* greenockite (cadmium sulfide), electrons: HSE06 with spin–orbit coupling Seebeck coefficient at 300 K and a carrier concentration of 1e+18 cm⁻³ -272 μV K⁻¹, Seebeck coefficient at 300 K and a carrier concentration of 1e+19 cm⁻³ -105 μV K⁻¹, Seebeck coefficient at 300 K and a carrier concentration of 1e+20 cm⁻³ -28 μV K⁻¹
* CrMoC (Ima2): RPA@r2SCAN enthalpy of formation 0.15 eV per atom
* Ag5Au2 (C2/c): DFT-r2SCAN average Bader volume per Ag atom 16.5 Å^3, average Bader volume per Au atom 19.5 Å^3
* GaIn$_{2}$P$_{3}$ (P3m1, #156), -0.75% biaxial strain in the (0001) plane: vdW-DF2 strain energy per atom 1.120 meV atom⁻¹, average of the two in-plane principal stresses (tension taken as positive) -0.881 GPa
* Mg4IrIn3 (P4/mmm): DFT-r2SCAN 5d orbital population per Ir atom (occupied states) 8.7, occupied Ir 5d band centre relative to E$_{F}$ -2.19 eV, 5s orbital population per In atom (occupied states) 1.4, occupied In 5s band centre relative to E$_{F}$ -5.48 eV, 5p orbital population per In atom (occupied states) 2.7, occupied In 5p band centre relative to E$_{F}$ -3.08 eV
* AlMo$_{2}$W$_{3}$ (Cm, #8): DFT-PBEsol longitudinal wave speed c$_{L}$ in a polycrystal 5.519 km/s, transverse acoustic velocity v$_{T}$ in polycrystalline form 2.966 km/s, Debye temperature from elastic constants 396.5 K
* tetragonal yttrium niobate, at 3 GPa: DFT-HSE06 calculated lowest direct band-gap energy E$_{dir}$ 5.763 eV; vs lab value: YNbO4 (C2/c) at ambient pressure: optical gap = 4.1 eV (absorbance spectrum)
* Zr3Ru (Cmcm): DFT-r2SCAN ⟨q$_{Bader}$⟩(Zr) 0.76 e, ⟨q$_{Bader}$⟩(Ru) -2.27 e